Ca3Al2As4 (C2/c, #15), p-type transport by r²SCAN + SOC => Seebeck coefficient at 300 K (doping 1e+18 per cm³) 371 μV/K, Seebeck coefficient at 300 K (doping 1e+19 per cm³) 186 μV/K, Seebeck coefficient at 300 K (doping 1e+20 per cm³) 61 μV/K
HgGaSbTe (R3m, #160), electron carriers by r²SCAN + SOC (remark: The undoped crystal's own electrons and holes change the coefficient by 10 μV/K or more up to 10¹⁸ per cm³ at 300 K, up to 10¹⁹ at 600 K and up to 10¹⁹ at 900 K, and the second set's often at heavier doping and lower temperature too. Those values hang on the gap, and on giving electrons and holes the same relaxation time. r2SCAN can close a real gap. HSE06 gives these bands a gap of 0.01 eV) => Seebeck coefficient at 300 K (doping 1e+18 per cm³) -104 μV/K, Seebeck coefficient at 300 K (doping 1e+19 per cm³) -63 μV/K, Seebeck coefficient at 300 K (doping 1e+20 per cm³) -55 μV/K
CdAlSbS (R3m, #160), electron carriers by r²SCAN + SOC (remark: The undoped crystal's own electrons and holes change the coefficient by 10 μV/K or more up to 10¹⁸ per cm³ at 900 K, and the second set's often at heavier doping and lower temperature too. Those values hang on the gap, and on giving electrons and holes the same relaxation time. r2SCAN usually makes a gap too narrow. HSE06 gives these bands a gap of 0.83 eV) => Seebeck coefficient at 300 K (doping 1e+18 per cm³) -272 μV/K, Seebeck coefficient at 300 K (doping 1e+19 per cm³) -108 μV/K, Seebeck coefficient at 300 K (doping 1e+20 per cm³) -31 μV/K
Cd2Sn2Sb3As (C2, #5), p-type transport by HSE06 + SOC => Seebeck coefficient at 300 K (doping 1e+18 per cm³) 148 μV/K, Seebeck coefficient at 300 K (doping 1e+19 per cm³) 176 μV/K, Seebeck coefficient at 300 K (doping 1e+20 per cm³) 74 μV/K
NASICON-type Li3In2(PO4)3 (R-3, #148), p-type transport by HSE06 + SOC (remark: The holes are so heavy that they may hop rather than move in bands, which the calculation assumes) => Seebeck coefficient at 300 K (doping 1e+18 per cm³) 748 μV/K, Seebeck coefficient at 300 K (doping 1e+19 per cm³) 549 μV/K, Seebeck coefficient at 300 K (doping 1e+20 per cm³) 351 μV/K, Seebeck coefficient at 300 K (doping 1e+21 per cm³) 153 μV/K
Sb2S3 (C2/m, #12), p-type transport by r²SCAN + SOC (remark: The undoped crystal's own electrons and holes change the coefficient by 10 μV/K or more up to 10¹⁸ per cm³ at 900 K, and the second set's often at heavier doping and lower temperature too. Those values hang on the gap, and on giving electrons and holes the same relaxation time. r2SCAN usually makes a gap too narrow. HSE06 gives these bands a gap of 1.55 eV) => Seebeck coefficient at 300 K (doping 1e+18 per cm³) 540 μV/K, Seebeck coefficient at 300 K (doping 1e+19 per cm³) 343 μV/K, Seebeck coefficient at 300 K (doping 1e+21 per cm³) 57 μV/K
Mg2SnSiN4 (I-42m, #121), electron carriers by r²SCAN + SOC => Seebeck coefficient at 300 K (doping 1e+18 per cm³) -319 μV/K, Seebeck coefficient at 300 K (doping 1e+19 per cm³) -141 μV/K, Seebeck coefficient at 300 K (doping 1e+20 per cm³) -38 μV/K
CuAlTe2 (Pm), holes by r²SCAN + SOC (remark: The undoped crystal's own electrons and holes change the coefficient by 10 μV/K or more up to 10¹⁸ per cm³ at 900 K, and the second set's often at heavier doping and lower temperature too. Those values hang on the gap, and on giving electrons and holes the same relaxation time. r2SCAN usually makes a gap too narrow. HSE06 gives these bands a gap of 1.30 eV) => Seebeck coefficient at 300 K (doping 1e+18 per cm³) 406 μV/K, Seebeck coefficient at 300 K (doping 1e+19 per cm³) 220 μV/K, Seebeck coefficient at 300 K (doping 1e+20 per cm³) 94 μV/K, Seebeck coefficient at 300 K (doping 1e+21 per cm³) 45 μV/K
Pd(NO3)2 (P21/c, #14), electron carriers by HSE06 + SOC (remark: The electrons are so heavy that they may hop rather than move in bands, which the calculation assumes) => Seebeck coefficient at 300 K (doping 1e+18 per cm³) -810 μV/K, Seebeck coefficient at 300 K (doping 1e+19 per cm³) -611 μV/K, Seebeck coefficient at 300 K (doping 1e+20 per cm³) -412 μV/K, Seebeck coefficient at 300 K (doping 1e+21 per cm³) -211 μV/K
Na5CuO2S (P4/mmm, #123), p-type transport by r²SCAN + SOC (remark: The holes are so heavy that they may hop rather than move in bands, which the calculation assumes) => Seebeck coefficient at 300 K (doping 1e+18 per cm³) 724 μV/K, Seebeck coefficient at 300 K (doping 1e+19 per cm³) 526 μV/K, Seebeck coefficient at 300 K (doping 1e+20 per cm³) 332 μV/K, Seebeck coefficient at 300 K (doping 1e+21 per cm³) 165 μV/K
pyrite-type SiP2 (Pa-3), holes by r²SCAN + SOC (remark: The undoped crystal's own electrons and holes change the coefficient by 10 μV/K or more up to 10²¹ per cm³ at 300 K, up to 10²¹ at 600 K and up to 10²¹ at 900 K, and the second set's often at heavier doping and lower temperature too. Those values hang on the overlap, and on giving electrons and holes the same relaxation time. r2SCAN can close a real gap. HSE06 gives these bands no gap) => Seebeck coefficient at 300 K (doping 1e+18 per cm³) 8 μV/K, Seebeck coefficient at 300 K (doping 1e+19 per cm³) 8 μV/K, Seebeck coefficient at 300 K (doping 1e+20 per cm³) 8 μV/K, Seebeck coefficient at 300 K (doping 1e+21 per cm³) 7 μV/K
BaCa2Sb2 (P-3m1, #164), p-type transport by r²SCAN + SOC (remark: The undoped crystal's own electrons and holes change the coefficient by 10 μV/K or more up to 10¹⁸ per cm³ at 900 K, and the second set's often at heavier doping and lower temperature too. Those values hang on the gap, and on giving electrons and holes the same relaxation time. r2SCAN usually makes a gap too narrow. HSE06 gives these bands a gap of 1.62 eV) => Seebeck coefficient at 300 K (doping 1e+18 per cm³) 508 μV/K, Seebeck coefficient at 300 K (doping 1e+19 per cm³) 314 μV/K, Seebeck coefficient at 300 K (doping 1e+20 per cm³) 153 μV/K, Seebeck coefficient at 300 K (doping 1e+21 per cm³) 77 μV/K
Al2CS (P-4m2, #115), p-type transport by r²SCAN + SOC (remark: The undoped crystal's own electrons and holes change the coefficient by 10 μV/K or more up to 10¹⁸ per cm³ at 900 K, and the second set's often at heavier doping and lower temperature too. Those values hang on the gap, and on giving electrons and holes the same relaxation time. r2SCAN usually makes a gap too narrow. HSE06 gives these bands a gap of 1.18 eV) => Seebeck coefficient at 300 K (doping 1e+18 per cm³) 456 μV/K, Seebeck coefficient at 300 K (doping 1e+19 per cm³) 267 μV/K, Seebeck coefficient at 300 K (doping 1e+20 per cm³) 129 μV/K, Seebeck coefficient at 300 K (doping 1e+21 per cm³) 98 μV/K
BaZr4(PO4)6 (R-3), electrons by HSE06 + SOC (remark: The electrons are so heavy that they may hop rather than move in bands, which the calculation assumes) => Seebeck coefficient at 300 K (doping 1e+18 per cm³) -693 μV/K, Seebeck coefficient at 300 K (doping 1e+19 per cm³) -494 μV/K, Seebeck coefficient at 300 K (doping 1e+20 per cm³) -297 μV/K, Seebeck coefficient at 300 K (doping 1e+21 per cm³) -104 μV/K
kesterite-type Cu2MgSnSe4, p-type transport by r²SCAN + SOC (remark: The undoped crystal's own electrons and holes change the coefficient by 10 μV/K or more up to 10¹⁸ per cm³ at 300 K, up to 10¹⁹ at 600 K and up to 10²⁰ at 900 K, and the second set's often at heavier doping and lower temperature too. Those values, of which some even have their sign reversed, hang on the gap, and on giving electrons and holes the same relaxation time. r2SCAN usually makes a gap too narrow. HSE06 gives these bands a gap of 0.93 eV) => Seebeck coefficient at 300 K (doping 1e+18 per cm³) 529 μV/K, Seebeck coefficient at 300 K (doping 1e+19 per cm³) 359 μV/K, Seebeck coefficient at 300 K (doping 1e+20 per cm³) 190 μV/K, Seebeck coefficient at 300 K (doping 1e+21 per cm³) 79 μV/K
Ca6HfS8 (Fm-3m, #225), electron carriers by HSE06 + SOC => Seebeck coefficient at 300 K (doping 1e+18 per cm³) -514 μV/K, Seebeck coefficient at 300 K (doping 1e+19 per cm³) -319 μV/K, Seebeck coefficient at 300 K (doping 1e+20 per cm³) -148 μV/K, Seebeck coefficient at 300 K (doping 1e+21 per cm³) -45 μV/K